Computed values

YScO3 [Pnma]
functional: r2SCAN, harmonic, at constant volume
C_V(298 K) from r2SCAN harmonic phonons: 98.0 J/(mol K)

tetragonal Ca2SnBi4 [I4/mmm]
functional: r2SCAN+rVV10
energy above the hull (EAH): 81 meV/atom
cohesive energy: 3.05 eV per atom
DOS at E_F: 0.45 per eV per atom
unrenormalized Sommerfeld coefficient γ_0: 7.35 mJ/(mol K²)
D_calc: 7.75 g cm⁻³
formation energy per atom including spin-orbit coupling: -0.461 eV per atom

tetragonal Ti8Zn [I4/mmm]
functional: r²SCAN
energy above the hull (EAH): 53 meV/atom
cohesive energy: 4.33 eV per atom
DOS at E_F: 0.78 per eV per atom
unrenormalized Sommerfeld coefficient γ_0: 16.47 mJ/(mol K²)
D_calc: 4.87 g cm⁻³

tetragonal BaMn2Ge2 [I4/mmm]
functional: r²SCAN
energy above the hull (EAH): 0.0 meV/atom
cohesive energy: 3.74 eV per atom
DOS at E_F: 0.18 per eV per atom
unrenormalized Sommerfeld coefficient γ_0: 2.10 mJ/(mol K²)
D_calc: 5.94 g cm⁻³

L10 VPt
functional: PBEsol+DMFT
coefficient of the T-linear term in the electronic heat capacity: 4.630 mJ/(mol K²)

orthorhombic AgAu2Zn8 [Immm]
functional: r²SCAN
energy above the hull (EAH): 35 meV/atom
cohesive energy: 2.06 eV per atom
DOS at E_F: 0.22 per eV per atom
unrenormalized Sommerfeld coefficient γ_0: 5.6 mJ/(mol K²)
D_calc: 9.95 g cm⁻³
formation energy per atom including spin-orbit coupling: -0.121 eV per atom

trigonal VMo3S7Te [P3m1], same cell size and shape as TaMo3S7Te
functional: PBEsol+DMFT
coefficient of the T-linear term in the electronic heat capacity: 13.08 mJ/(mol K²)

orthorhombic KMnThS3 [Cmcm]
functional: r2SCAN+rVV10
energy above the hull (EAH): 82 meV/atom
cohesive energy: 5.01 eV per atom
DOS at E_F: 0.20 per eV per atom
unrenormalized Sommerfeld coefficient γ_0: 2.88 mJ/(mol K²)
D_calc: 4.64 g cm⁻³
formation energy per atom including spin-orbit coupling: -1.678 eV per atom

Ti4CrAu3 [P4/mmm]
functional: r²SCAN
energy above the hull (EAH): 67 meV/atom
cohesive energy: 4.39 eV per atom
DOS at E_F: 0.67 per eV per atom
unrenormalized Sommerfeld coefficient γ_0: 12.72 mJ/(mol K²)
D_calc: 10.62 g cm⁻³
formation energy per atom including spin-orbit coupling: -0.357 eV per atom

orthorhombic Sr2Au3Ga5 [Ibam]
functional: r²SCAN
energy above the hull (EAH): 0.0 meV/atom
cohesive energy: 3.42 eV per atom
DOS at E_F: 0.36 per eV per atom
unrenormalized Sommerfeld coefficient γ_0: 8.6 mJ/(mol K²)
D_calc: 8.75 g cm⁻³
formation energy per atom including spin-orbit coupling: -0.632 eV per atom

tetragonal AgCo2AlTe4 [I-42m]
functional: PBEsol+DMFT
remark: not the ground state
coefficient of the T-linear term in the electronic heat capacity: 43.816 mJ/(mol K²)

orthorhombic HoRuB4 [Pbam]
functional: r²SCAN
energy above the hull (EAH): 0.0 meV/atom
DOS at E_F: 0.13 per eV per atom
unrenormalized Sommerfeld coefficient γ_0: 1.92 mJ/(mol K²)
D_calc: 8.54 g cm⁻³

tetragonal Nb2Si [I4/mcm]
functional: PET-OMAD-S (machine-learned potential)
minimum optical phonon frequency ω_min at the Γ point (imaginary modes negative): 67.10 cm-1
α_V/3 (300 K): 8.354 ×10⁻⁶ K⁻¹
thermodynamic Grüneisen parameter γ_th at 300 K: 1.593
C_p at 300 K: 69.18 J/(mol K)
entropy S at T = 298.15 K: 90.12 J/(mol K)

tetragonal Ti2NiAg [P4/mmm], same cell size and shape as Sc2NiAg
functional: PBEsol+DMFT
coefficient of the T-linear term in the electronic heat capacity: 28.168 mJ/(mol K²)

TiW2Ir9 [P4/mmm]
functional: r²SCAN
energy above the hull (EAH): 19 meV/atom
cohesive energy: 7.57 eV per atom
DOS at E_F: 0.38 per eV per atom
unrenormalized Sommerfeld coefficient γ_0: 10.8 mJ/(mol K²)
D_calc: 20.58 g cm⁻³
formation energy per atom including spin-orbit coupling: -0.496 eV per atom

MnPtAl [P63/mmc]
functional: r2SCAN, harmonic, at constant volume
C_V(298 K) from r2SCAN harmonic phonons: 69.0 J/(mol K)